[r2SCAN shifted to the HSE06 gap] BaTi2F10 (space group C2/c): energy at which direct absorption first reaches 1 per micrometre = 6.30 eV, calculated absorption onset relative to the band gap = 0.09 eV, energy at which direct absorption first reaches 10 per micrometre = 6.62 eV, direct contribution to the absorption coefficient at 589 nm = 0.00 per μm, ideal PCE at 0.5 μm absorber thickness (direct transitions only) = 0.0 %
[r2SCAN+rVV10] Te3 Zn1 Zr1 (space group Pm, monoclinic): formation enthalpy = -0.82 eV atom⁻¹
[PBEsol] Cu1 Hf1 Ir1 (space group Cmcm, orthorhombic), (010) biaxial strain, ε∥ = -2.25%, ε⊥ = 0: calculated band gap = 0.00 eV
[GW (G0W0@HSE06)] Ba2 La1 O6 Ta1 (space group C2/m, monoclinic), -3% isotropic strain within the (001) plane: calculated band gap = 5.33 eV